Calculated properties

BaRu3O12 in R3c by r²SCAN => ΔHf -1.05 eV atom⁻¹
NiYLaS5 in P2_1/c, monoclinic by r²SCAN+rVV10 => ΔHf -1.60 eV atom⁻¹